Within DD-RSH-CAM, S vacancy in WMo3S8 (space group P-6m2) (site 2h at 1/3 2/3 0.44) is found to have a (0/-) thermodynamic transition level above the valence band edge of 1.00 eV and a (0/-) thermodynamic transition level below the conduction band edge of 0.45 eV.
K2Ag2GeS4 (space group Fddd) was studied in DFT-HSE06, where its calculated band-gap energy equals 2.80 eV.
LaAu4As (space group F-43m) was studied in DFT-r2SCAN, where its elastic modulus c11 equals 136 GPa, its elastic modulus c12 equals 103 GPa and its elastic modulus c44 equals 19.8 GPa.
Within DFT-r2SCAN, GaMg3Pt2Y3 (space group P-62m, #189) is found to have a mean atomic volume of 21.6 Å3/atom.
AuCa2Zn (space group Amm2, #38) was studied in DFT-r2SCAN, where its elastic modulus c44 equals 16.7 GPa, its elastic modulus c55 equals 19.5 GPa and its elastic modulus c66 equals 23.1 GPa.
CoRuTa (space group P6_3/mmc, #194) (at 9 GPa) was studied in DFT (LDA), where its density of states N(E) averaged over approximately E_F ± 0.2 eV equals 0.648 states/eV per atom.
Within DFT-r2SCAN, Ba2CuHgO5Tl (space group I4mm, #107) is found to have a calculated E_g^SOC of 0.00 eV.
AlNi2Sc3 (space group P4/mmm, #123) was studied in DFT-r2SCAN, where its zz component of the Al electric-field-gradient tensor in its principal axis system equals -1.07 ×10²¹ V/m², its η of the EFG at Al equals 0.00, its unsigned quadrupole coupling constant (QCC) of Al equals 3.80 MHz and its highest Al NQR frequency equals 1.14 MHz.
Within DFT-r2SCAN, the Ir 4f core level of α-VIr (space group Cmmm) (reference: iridium, in space group 225) is found to have a binding energy with respect to E_F of 60.55 eV, a core-level shift (CLS) of -0.25 eV, an initial-state core-level shift of -0.48 eV and a final-state contribution to the CLS of 0.22 eV.
Within MACE-MPA-0 (machine-learned potential), AgIr4Ni3 (space group P-4m2, #115) is found to have a formation energy from the elements of 0.15 eV/atom.
Within DFT-r2SCAN, O4PoRa2 (space group I4/mmm, #139) is found to have a bulk modulus of 96 GPa.
Si on O's site in β-Ga2O3 (space group C2/m) (site 4i at 0.5 0 0.76, in the growth that favours it most) was studied in r²SCAN with HSE06 band edges (remark: further charges may be stable), where its charge-state +3 formation energy (E_F at the VB maximum) equals -2.75 eV, its charge-state +2 formation energy (E_F at the VB maximum) equals -0.22 eV, its charge-state +1 formation energy (E_F at the VB maximum) equals 3.60 eV and its charge-state 0 formation energy (E_F at the VB maximum) equals 6.36 eV.
Within DFT-r2SCAN, Cu2La8Ru (space group C2/m, #12) is found to have a CIELAB lightness of 83, a CIELAB a* of -1, a color parameter b* of 4 and a C* (CIELAB color) of 4.
vanadium monoselenide (space group P6_3/mmc, #194) (at 600 K) was studied in DFT-r2SCAN, where its κ_L equals 8.4 W/mK, its isotope-pure lattice thermal conductivity (LTC) equals 8.6 W/mK, its κ_L at 100 nm grain size equals 6.9 W/mK, its lattice contribution to the thermal diffusivity equals 3.8 mm²/s, its ρc_v equals 2.21 MJ/(m³ K) and its anharmonic phonon line width in % of frequency (heat-capacity-weighted average) equals 1.6.
Within DFT-HSE06, PdF5 (space group C2/c) is found to have a high-frequency dielectric constant of 4.50, an index of refraction of 2.12, a birefringence Δn of 0.186, a reflectivity below the band gap of 0.129 and a clamped-ion polarisability of 9.34 Å³ per formula unit.
Ag2AlCo4Sn (space group P4/mmm, #123) (1 + 1 superlattice) was studied in DFT-PBEsol, where its VRH shear modulus G equals 51.04 GPa, its VRH-averaged elastic modulus E equals 138.4 GPa, its C11 equals 280.1 GPa, its C12 equals 39.76 GPa, its C13 equals 156.2 GPa and its C33 equals 187.8 GPa.